First-principles data

Crystal & Space group & Case & Functional & Remark & Result \\
\hline
Si–Ca–O glass (26.7 at.% Si, 9.9 at.% Ca and 63.4 at.% O) & - & - & r²SCAN+rVV10 & a learned potential made the glass & harmonic heat capacity at 100 K 0.282 kJ/(kg K); harmonic heat capacity at 150 K 0.433 kJ/(kg K); harmonic heat capacity at 200 K 0.554 kJ/(kg K); harmonic heat capacity at 250 K 0.653 kJ/(kg K); harmonic heat capacity at 300 K 0.733 kJ/(kg K); harmonic heat capacity at 400 K 0.854 kJ/(kg K) \\
tetragonal CrPdV & #129 & - & r2SCAN & - & interband imaginary permittivity ε″ at 3 eV 23; interband imaginary permittivity ε″ at 5 eV 9.5 \\
LiBaSbCl6 & P312 & - & r²SCAN+rVV10 & - & first-neighbor distance r(Li–Cl) 2.57 Å; first-neighbor distance r(Sb–Cl) 2.66 Å; first-neighbor distance r(Ba–Cl) 3.07 Å \\
rhombohedral B2InO6Sr & #148 & Sn incorporated on the In sublattice, 1 out of 4 & r2SCAN & - & substitution energy -2.1 eV \\
Nd2US5 & Pnma & - & r2SCAN & - & conduction-band effective mass 0.83 m₀ \\
tetragonal IrRh3 & #123 & - & r2SCAN & - & interband imaginary permittivity ε″ at 3 eV 16; interband imaginary permittivity ε″ at 5 eV 3.8 \\
AgCuInGaTe4 & I-4 & In vacancy, in the growth that favours it most & r²SCAN+rVV10 with HSE06 band edges & - & E_form (E_F at midgap) 1.33 eV \\
tetragonal AgAl2CuS4 & #121 & - & PBEsol & - & cell volume per atom 19 Å3/atom \\
orthorhombic CuGeSi3Zr2 & #63 & - & r2SCAN & - & hyperbolic bandwidth 0.00 eV; chroma √(a*² + b*²) 2; perceptual lightness L* 78; CIELAB red–green component -1; b* (yellowness/blueness) 1; minimum plasma frequency over polarization directions 2.17 eV \\
orthorhombic GaMg2Pd2(1 0 1) surface & #71 & - & r2SCAN & - & work function φ 3.8 eV \\
ZnAlCrS4 & Imma & - & r2SCAN & - & mean on-site force constant Φ_ii of Zn 106 N/m; mean on-site force constant Φ_ii of Al 144 N/m; mean on-site force constant Φ_ii of Cr 205 N/m; mean on-site force constant Φ_ii of S 161 N/m \\
monoclinic O7TeThW & #14 & - & r2SCAN & - & C11 146 GPa; C12 65.2 GPa; C13 59.0 GPa; C22 155 GPa; C23 98.2 GPa; C33 171 GPa \\
Pnma YF3(010) on Fm-3m TaC(100) & - & - & r²SCAN+rVV10 & this method missed its lab check & static dielectric constant ε_⊥ of the film perpendicular to its plane 8.95 \\
rhombohedral B2Hg3O6 & #167 & - & r²SCAN+rVV10 & - & average Bader charge of Hg 1.08 e; average Bader charge of B 2.40 e; average Bader charge of O -1.34 e \\
V4Co5 & I4/mmm & - & N12 & - & average DOS within approximately ±0.4 eV of the Fermi level 1.225 states/eV per atom \\
TiAl(101) in contact with LaAlO3(10−10) & - & - & r²SCAN+rVV10 with HSE06 band edges & - & Schottky barrier height for electrons 1.31 eV \\